Simulation summary

Compound  Space group  System  Functional  Remark  Calculated energy gap [eV]
Sr$_{3}$InCrO$_{6}$  R$\bar{3}$c  -  HSE  -  3.8
Al$_{4}$NP$_{3}$  P$\bar{4}$m2  -  GGA-PBEsol  -  1.0
Cs$_{2}$KSn$_{2}$F$_{7}$  C2/m  -  HSE  -  4.3
CuCN  P6mm  -  mTASK  -  2.7
Ba2Bi2S5  C2/m  -  HSE  -  2.0
HfZrVN3  Imm2  (010) surface, 6.7 Å film  HSE  -  0.0
RaMnSbF  P4/nmm  (100) facet, 9.0 Å film  r²SCAN  not the ground state  0.0
Ca$_{2}$Ir$_{4}$InSn$_{3}$  P$\bar{4}$m2  -  r²SCAN  -  0.0
Rh$_{4}$Pt$_{3}$Zn  C2/m  -  r²SCAN  -  0.0
Cs$_{2}$KZrOF$_{5}$  I4mm  -  HSE  -  6.6
CoPtNi$_{2}$Al$_{4}$  P4mm  -  MS0  -  0.0
MoF5  C2/m  -  r2SCAN+D4  -  0.8
ZrVRu$_{2}$  Fm$\bar{3}$m  -  optB88-vdW  -  0.0
Sn$_{2}$GeAs$_{4}$  C2/m  no spin  r2SCAN+rVV10  -  0.5
Zn2ScAlSe5  R3m  -  optB86b-vdW  -  0.2
Y3CoTe  P21/m  (010) surface, 9.7 Å film  HSE  -  0.0
LaScGe$_{2}$  Amm2  -  r²SCAN  -  0.0
C1 Mo1 N5 Ti5  P3m1  -  HSE  -  0.0
Ba$_{2}$Al$_{2}$O$_{5}$  P4/mmm  at 10 GPa  PBE0  -  3.4
K3Pa3PuTe8  R-3m  -  r2SCAN+rVV10  -  0.0
ordered CdAs$_{0.5}$P$_{0.5}$  P2$_{1}$/c  -  HSE  -  0.9
Cs2NaAuF6  I4/mmm  -  HSE  -  3.3
AuAsS$_{2}$  Cm  on the lattice of AuPS2  HSE06+D3(BJ)  -  0.5
InTe$_{3}$  Cmcm  -  r2SCAN+rVV10  -  0.0